Computed values

Task: estimate the DFT (r2SCAN) result for Sr3Al8 (Immm).
Answer: 450 nm reflectance 57 %, 550 nm reflectance 57 %, 633 nm reflectance 54 % and 650 nm reflectance 54 %

Q: What does DFT (r2SCAN) give for rhombohedral In2Mg2Rh3 (#166)?
A: The ρ × λ (worst axis) is 17.2 ×10⁻¹⁶ Ω m².

Q: What does DFT (r2SCAN) give for orthorhombic IrSbTe (#29)?
A: The n(Te 5s) per atom summed over filled states is 1.8, the Te 5s-band center vs. VBM (occupied states) is -11.72 eV, the n(Te 5p) per atom summed over filled states is 4.1 and the Te 5p-band center vs. VBM (occupied states) is -3.56 eV.

Q: What does r2SCAN+rVV10 give for monoclinic MnP2S6 (#5)?
A: The in-plane electron effective mass is 2.4 mₑ, the electron density-of-states effective mass is 10 mₑ, the conduction-band effective DOS at 300 K is 8.3e+20 cm^-3, the energy of the next same-spin conduction band above the lowest conduction band is 0.14 eV, the hole effective mass is 1.7 mₑ and the in-plane hole mass is 1.2 mₑ.

Q: What does DFT (r2SCAN) give for tetragonal MoNbRuV (#99)?
A: The Nb 4d contribution to N(EF) in states per eV per Nb atom is 0.33, the V 3d contribution to N(EF) in states per eV per V atom is 0.50, the Mo 4d contribution to N(EF) in states per eV per Mo atom is 0.22 and the Ru 4d contribution to N(EF) in states per eV per Ru atom is 0.31.

Task: estimate the DFT (r2SCAN) result for orthorhombic SbZr5 (#65).
Answer: average QTAIM atomic volume of Zr 20.9 Å³ and average QTAIM atomic volume of Sb 31.5 Å³

Q: What does r2SCAN+rVV10 give for monoclinic UO2(H2PO2)2·H2O (#14)?
A: The average vibrational frequency of the uranium atoms is 140 1/cm, the average vibrational frequency of the hydrogen atoms is 1492 1/cm, the average vibrational frequency of the phosphorus atoms is 485 1/cm and the average vibrational frequency of the oxygen atoms is 436 1/cm.

Q: What does r2SCAN+rVV10 give for rhombohedral AlPdTe2 (#160)?
A: The ⟨ε2^inter⟩ (800–2500 nm) is 16.

Task: estimate the DFT (r2SCAN) result for melilite-type Be2Nd2O7Si (at 300 K).
Answer: median phonon mean free path for heat conduction 87 nm, thermal-conductivity-weighted median phonon group velocity 3.7 km/s and κ-weighted median phonon relaxation time 24 ps

Task: estimate the r2SCAN+U, harmonic result for orthorhombic KO3V (#57).
Answer: lowest optical phonon frequency at Γ from r2SCAN+U (negative if imaginary) 42 1/cm, max. phonon frequency at q = 0 (r2SCAN+U, without NAC) 1001 1/cm, r2SCAN+U frequency of the lowest cell-doubling zone-boundary phonon (imaginary modes listed as negative) 23 1/cm, largest imaginary phonon frequency (r2SCAN+U, reported as negative, 0 if none) 0 1/cm, maximum phonon frequency (r2SCAN+U) 1019 1/cm and centroid of the r2SCAN+U phonon DOS 354 1/cm

Q: What does DFT (r2SCAN) give for GaTaSe2 (P-6m2)?
A: The ⟨ε2^inter⟩ (800–2500 nm) is 19.

Task: estimate the DFT (r2SCAN) result for tetragonal Ni2ScZn4 (#139).
Answer: unscreened free-carrier plasma energy ħω_p 4.32 eV, smallest eigenvalue of the unscreened plasma frequency tensor 3.70 eV, lowest plasmon excitation energy 13.71 eV, −ε′/ε″ (633 nm) 0.18, absorptance averaged over the solar spectrum in the opaque limit 41 % and visible light transmittance of a 10 nm film 28 %

Task: estimate the r2SCAN+rVV10 result for orthorhombic Ba2InTe5Y (#36).
Answer: ΔE(VB1–VB2) 0.00 eV

Q: What does DFT (r2SCAN) give for hexagonal PSbTi2 (#194)?
A: The plasma frequency is 2.3 eV, the vF,rms is 0.33 ×10⁶ m/s, the electron–phonon coupling-weighted log-average phonon energy ħω_log is 25 meV, the Allen–Dynes root-mean-square phonon frequency ω2 is 30 meV, the electron-phonon coupling constant λ times mean square phonon energy is 120 meV² and the phonon energy at which the cumulative electron-phonon coupling λ(ω) reaches half its total is 28 meV.

Task: estimate the DFT (r2SCAN) result for SrWO4 (Cmc21).
Answer: powder SHG coefficient 6.36 pm/V, maximum SHG coefficient d for parallel pump and harmonic polarizations 9.60 pm/V and nonlinear optical Miller delta δM 0.141 pm/V

Q: What does r2SCAN shifted to the HSE06 gap give for Na3Si3N5 (P-1)?
A: The direct absorption edge (α = 1 μm⁻¹) is 5.13 eV, the calculated onset energy in excess of the band gap Eg is 0.83 eV, the direct absorption edge (α = 10 μm⁻¹) is 5.98 eV, the α_dir(589 nm) is 0.00 per μm and the theoretical maximum power conversion efficiency of a 0.5 μm thick solar cell from direct absorption is 0.0 %.